{"formula": "Sr₂Ca₂Sb₂O", "sg": "I4/mmm, #139", "case": "absolute temperature 600 K", "xc": "r²SCAN+rVV10", "frequency below which heat is carried in 100 nm grains (50%) [cm-1]": 66, "frequency below which heat is carried in 100 nm grains (90%) [cm-1]": 211}
{"formula": "BaSr₂O₃", "sg": "Immm, #71", "case": "absolute temperature 300 K", "xc": "r²SCAN", "frequency below which heat is carried in 100 nm grains (50%) [cm-1]": 80, "frequency below which heat is carried in 100 nm grains (90%) [cm-1]": 255}
{"formula": "Cu₂HgSiTeS₃", "sg": "Cm, #8", "case": "absolute temperature 300 K", "xc": "r²SCAN", "frequency below which heat is carried in 100 nm grains (50%) [cm-1]": 43, "frequency below which heat is carried in 100 nm grains (90%) [cm-1]": 89}
{"formula": "Cs4Au6S5", "sg": "P31m", "case": "at 300 K", "xc": "r²SCAN+rVV10", "frequency below which heat is carried in 100 nm grains (50%) [cm-1]": 20, "frequency below which heat is carried in 100 nm grains (90%) [cm-1]": 46}
{"formula": "SrBiCuOSe₂", "sg": "P2₁/m, #11", "case": "absolute temperature 300 K", "xc": "r²SCAN", "frequency below which heat is carried in 100 nm grains (50%) [cm-1]": 41, "frequency below which heat is carried in 100 nm grains (90%) [cm-1]": 539}
{"formula": "Cr2(PO4)I", "sg": "P21/c", "case": "at 600 K", "xc": "r²SCAN+U", "frequency below which heat is carried in 100 nm grains (50%) [cm-1]": 110, "frequency below which heat is carried in 100 nm grains (90%) [cm-1]": 337}
{"formula": "Mg₂FeH₆", "sg": "Fm-3m, #225", "case": "absolute temperature 300 K", "xc": "r²SCAN", "frequency below which heat is carried in 100 nm grains (50%) [cm-1]": 147, "frequency below which heat is carried in 100 nm grains (90%) [cm-1]": 301}
{"formula": "LiErW2O8", "sg": "P2/c", "case": "at 300 K", "xc": "r²SCAN", "frequency below which heat is carried in 100 nm grains (50%) [cm-1]": 70, "frequency below which heat is carried in 100 nm grains (90%) [cm-1]": 444}
{"formula": "K₃BiSe₃", "sg": "P2₁3, #198", "case": "absolute temperature 300 K", "xc": "r²SCAN+rVV10", "frequency below which heat is carried in 100 nm grains (50%) [cm-1]": 23, "frequency below which heat is carried in 100 nm grains (90%) [cm-1]": 68}
{"formula": "Sr2BiAlS5", "sg": "Cmc21", "case": "at 600 K", "xc": "r²SCAN", "frequency below which heat is carried in 100 nm grains (50%) [cm-1]": 46, "frequency below which heat is carried in 100 nm grains (90%) [cm-1]": 296}
{"formula": "orthorhombic Sr₂Si", "case": "absolute temperature 300 K", "xc": "r²SCAN", "frequency below which heat is carried in 100 nm grains (50%) [cm-1]": 50, "frequency below which heat is carried in 100 nm grains (90%) [cm-1]": 129}
{"formula": "BaMn(CO₃)F₂", "sg": "P6₃/m, #176", "case": "absolute temperature 300 K", "xc": "r²SCAN+U", "frequency below which heat is carried in 100 nm grains (50%) [cm-1]": 62, "frequency below which heat is carried in 100 nm grains (90%) [cm-1]": 273}
{"formula": "LaHfTaO₆", "sg": "P-31c, #163", "case": "absolute temperature 300 K", "xc": "r²SCAN", "frequency below which heat is carried in 100 nm grains (50%) [cm-1]": 61, "frequency below which heat is carried in 100 nm grains (90%) [cm-1]": 222}
{"formula": "Ba₂GaNbO₆", "sg": "Fm-3m, #225", "case": "absolute temperature 600 K", "xc": "r²SCAN", "frequency below which heat is carried in 100 nm grains (50%) [cm-1]": 95, "frequency below which heat is carried in 100 nm grains (90%) [cm-1]": 333}
{"formula": "LaGeBO₅", "sg": "P3₁, #144", "case": "absolute temperature 600 K", "xc": "r²SCAN", "frequency below which heat is carried in 100 nm grains (50%) [cm-1]": 66, "frequency below which heat is carried in 100 nm grains (90%) [cm-1]": 633}
{"formula": "TaO₂", "sg": "I4₁/a, #88", "case": "absolute temperature 300 K", "xc": "r²SCAN", "frequency below which heat is carried in 100 nm grains (50%) [cm-1]": 87, "frequency below which heat is carried in 100 nm grains (90%) [cm-1]": 258}
{"formula": "Cu2CrS4", "sg": "I-42m", "case": "at 600 K", "xc": "r²SCAN+rVV10", "frequency below which heat is carried in 100 nm grains (50%) [cm-1]": 67, "frequency below which heat is carried in 100 nm grains (90%) [cm-1]": 154}
{"formula": "FeAl3", "sg": "P42/mnm", "case": "at 600 K", "xc": "r²SCAN", "frequency below which heat is carried in 100 nm grains (50%) [cm-1]": 101, "frequency below which heat is carried in 100 nm grains (90%) [cm-1]": 261}
{"formula": "La2ScAlS6", "sg": "P21/c", "case": "at 600 K", "xc": "r²SCAN", "frequency below which heat is carried in 100 nm grains (50%) [cm-1]": 54, "frequency below which heat is carried in 100 nm grains (90%) [cm-1]": 270}
{"formula": "MnTeSe₄", "sg": "C2/m, #12", "case": "absolute temperature 600 K", "xc": "r²SCAN+rVV10", "frequency below which heat is carried in 100 nm grains (50%) [cm-1]": 54, "frequency below which heat is carried in 100 nm grains (90%) [cm-1]": 121}
{"formula": "RbTmO2", "sg": "R-3m", "case": "at 600 K", "xc": "r²SCAN", "frequency below which heat is carried in 100 nm grains (50%) [cm-1]": 92, "frequency below which heat is carried in 100 nm grains (90%) [cm-1]": 177}
{"formula": "MnV₂O₆", "sg": "C2/c, #15", "case": "absolute temperature 300 K", "xc": "r²SCAN+U", "frequency below which heat is carried in 100 nm grains (50%) [cm-1]": 80, "frequency below which heat is carried in 100 nm grains (90%) [cm-1]": 576}
{"formula": "Ba₃YIrO₆", "sg": "R-3c, #167", "case": "absolute temperature 600 K", "xc": "r²SCAN", "frequency below which heat is carried in 100 nm grains (50%) [cm-1]": 68, "frequency below which heat is carried in 100 nm grains (90%) [cm-1]": 212}
{"formula": "ZnPdTeO₆", "sg": "P-31c, #163", "case": "absolute temperature 600 K", "xc": "r²SCAN", "frequency below which heat is carried in 100 nm grains (50%) [cm-1]": 87, "frequency below which heat is carried in 100 nm grains (90%) [cm-1]": 264}
{"formula": "CaMgSi", "sg": "Pnma, #62", "case": "absolute temperature 600 K", "xc": "r²SCAN", "frequency below which heat is carried in 100 nm grains (50%) [cm-1]": 98, "frequency below which heat is carried in 100 nm grains (90%) [cm-1]": 208}
{"formula": "SrSeO4", "sg": "P21/c", "case": "at 300 K", "xc": "r²SCAN", "frequency below which heat is carried in 100 nm grains (50%) [cm-1]": 54, "frequency below which heat is carried in 100 nm grains (90%) [cm-1]": 370}
{"formula": "SrGaGeH", "sg": "P3m1, #156", "case": "absolute temperature 600 K", "xc": "r²SCAN", "frequency below which heat is carried in 100 nm grains (50%) [cm-1]": 78, "frequency below which heat is carried in 100 nm grains (90%) [cm-1]": 137}
{"formula": "genthelvite (Zn₄Be₃Si₃O₁₂S)", "case": "absolute temperature 300 K", "xc": "r²SCAN", "frequency below which heat is carried in 100 nm grains (50%) [cm-1]": 79, "frequency below which heat is carried in 100 nm grains (90%) [cm-1]": 174}
{"formula": "CdCrO₄", "sg": "Cmcm, #63", "case": "absolute temperature 600 K", "xc": "r²SCAN", "frequency below which heat is carried in 100 nm grains (50%) [cm-1]": 55, "frequency below which heat is carried in 100 nm grains (90%) [cm-1]": 203}
{"formula": "MgSnAsP", "sg": "I212121", "case": "at 300 K", "xc": "r²SCAN+rVV10", "frequency below which heat is carried in 100 nm grains (50%) [cm-1]": 54, "frequency below which heat is carried in 100 nm grains (90%) [cm-1]": 147}
{"formula": "gamma-CuMoO₄", "case": "absolute temperature 600 K", "xc": "r²SCAN", "frequency below which heat is carried in 100 nm grains (50%) [cm-1]": 53, "frequency below which heat is carried in 100 nm grains (90%) [cm-1]": 310}
{"formula": "FeAuO₄", "sg": "I4₁md, #109", "case": "absolute temperature 600 K", "xc": "r²SCAN+U", "frequency below which heat is carried in 100 nm grains (50%) [cm-1]": 88, "frequency below which heat is carried in 100 nm grains (90%) [cm-1]": 180}